{"formula": "WCo4Ga3", "sg": "P4/mmm, #123", "xc": "OFR2", "volume of the conventional unit cell (Z = 1) [Å³]": 93.26, "volume per atom [Å³]": 11.66}
{"formula": "Sc2TiSi3", "sg": "Cmcm, #63", "xc": "r²SCAN", "volume of the conventional unit cell [Å³]": 406.1, "number of formula units Z": 4}
{"formula": "Co3GeSnS2", "sg": "R-3m, #166", "xc": "GGA-PBEsol", "volume of the conventional unit cell (hexagonal axes) [Å³]": 294.0, "number of atoms in the cell": 21, "volume per atom [Å³]": 14.00}
{"formula": "AlGaAs2", "sg": "P3m1", "xc": "GGA-PBEsol", "volume of the conventional unit cell [Å³]": 91.96, "number of formula units Z": 1, "volume per atom [Å³]": 22.99}
{"formula": "Na4NpO5", "sg": "I4/m", "xc": "r2SCAN+U", "volume of the conventional unit cell [Å³]": 257.4, "number of atoms in the cell": 20, "volume per atom [Å³]": 12.87}
{"formula": "GdScGeH", "sg": "I4/mmm, #139", "xc": "r²SCAN", "volume of the conventional unit cell [Å³]": 285.6, "number of formula units Z": 4, "volume per atom [Å³]": 17.85}
{"formula": "Y6SbP2Te3", "sg": "C2/m, #12", "xc": "r2SCAN+rVV10", "volume of the conventional unit cell [Å³]": 646.6, "number of atoms in the cell": 24, "volume per atom [Å³]": 26.94}
{"formula": "SnSiO4", "sg": "P-3m1, #164", "xc": "rigid-ion Morse (force field)", "volume of the conventional unit cell [Å³]": 267.3, "number of formula units Z": 2}
{"formula": "Sc3CP", "sg": "Cmcm, #63", "xc": "r²SCAN", "volume of the conventional unit cell (Z = 4) [Å³]": 332.7, "volume per atom [Å³]": 16.63}
{"formula": "CoNiSi4", "sg": "P4/mmm, #123", "xc": "GGA-PBEsol", "volume of the conventional unit cell [Å³]": 75.89, "number of formula units Z": 1}
{"formula": "Sr2InNbO6", "sg": "P4/mmm", "xc": "SevenNet-0 (machine-learned potential)", "volume of the conventional unit cell (10 atoms) [Å³]": 142.6}
{"formula": "Pd2BiSb", "sg": "P-6m2, #187", "xc": "GGA-PBE", "volume of the conventional unit cell [Å³]": 89.21, "number of formula units Z": 1}
{"formula": "NiCu2Al3", "sg": "P-3m1, #164", "xc": "DFT-LDA", "volume of the conventional unit cell (6 atoms) [Å³]": 72.25}
{"formula": "SrCrTeO6", "sg": "C2/c", "xc": "r2SCAN+U+rVV10", "volume of the conventional unit cell [Å³]": 483.5, "number of formula units Z": 4}
{"formula": "CaCdTi4O8", "sg": "Amm2, #38", "xc": "r²SCAN", "volume of the conventional unit cell (28 atoms) [Å³]": 298.2, "volume per atom [Å³]": 10.65}
{"formula": "Au3Li", "sg": "P4/mmm", "xc": "vdW-DF-cx", "volume of the conventional unit cell [Å³]": 64.42, "number of formula units Z": 1, "volume per atom [Å³]": 16.10}
{"formula": "magnesium ferrite", "sg": "Imma, #74", "xc": "r2SCAN+rVV10", "volume of the conventional unit cell [Å³]": 288.7, "number of formula units Z": 4}
{"formula": "LiHg2GaS4", "sg": "I-42m", "xc": "r2SCAN+rVV10", "volume of the conventional unit cell (16 atoms) [Å³]": 361.0, "volume per atom [Å³]": 22.56}
{"formula": "TaMn3Ge2C2", "sg": "P3m1", "xc": "BEEF-vdW", "volume of the conventional unit cell [Å³]": 96.65, "number of formula units Z": 1}
{"formula": "Nd3Pd5Sn5", "sg": "C2/m, #12", "xc": "r²SCAN", "volume of the conventional unit cell (52 atoms) [Å³]": 1134}
{"formula": "ordered ZnS0.75Se0.25", "sg": "Cm, #8", "xc": "MACE-MPA-0+D3(BJ) (machine-learned potential)", "volume of the conventional unit cell [Å³]": 324.7, "number of atoms in the cell": 16, "volume per atom [Å³]": 20.29}
{"formula": "Ru3AgCu2", "sg": "P4/mmm, #123", "xc": "r2SCAN+SOC", "volume of the conventional unit cell (Z = 1) [Å³]": 81.62}
{"formula": "Zn2TeS", "sg": "I-42d, #122", "xc": "r²SCAN", "volume of the conventional unit cell [Å³]": 379.0, "number of formula units Z": 4}
{"formula": "lanthanum yttrium oxide", "sg": "P-3m1, #164", "xc": "PET-OMat-S (machine-learned potential)", "volume of the conventional unit cell (Z = 2) [Å³]": 151.9}
{"formula": "In7Si", "sg": "Pm, #6", "xc": "r²SCAN", "volume of the conventional unit cell (80 atoms) [Å³]": 2103}
{"formula": "TiMoN", "sg": "I-4m2, #119", "xc": "PET-OMAD-S (machine-learned potential)", "volume of the conventional unit cell (Z = 4) [Å³]": 140.1}
{"formula": "Hg6STe5", "sg": "Cm, #8", "xc": "Stillinger-Weber (force field)", "volume of the conventional unit cell (24 atoms) [Å³]": 770.1, "volume per atom [Å³]": 32.09}
{"formula": "Rb2ZrI3Br3", "sg": "R-3m, #166", "xc": "HSE", "volume of the conventional unit cell (hexagonal axes) [Å³]": 2242, "number of formula units Z": 6}
{"formula": "Ta2S5", "sg": "P21/m, #11", "xc": "r2SCAN+rVV10", "volume of the conventional unit cell [Å³]": 1119, "number of formula units Z": 8}
{"formula": "Ca4Y6Pt7Si3", "sg": "Amm2, #38", "xc": "r2SCAN+rVV10", "volume of the conventional unit cell [Å³]": 890.0, "number of atoms in the cell": 40}
{"formula": "B33 ZrNi", "sg": "Cmcm, #63", "xc": "HSE06+D3", "volume of the conventional unit cell (8 atoms) [Å³]": 125.4}
{"formula": "ZrTiO4", "sg": "P4/nbm", "xc": "GGA-PBEsol", "volume of the conventional unit cell (12 atoms) [Å³]": 124.5, "volume per atom [Å³]": 10.37}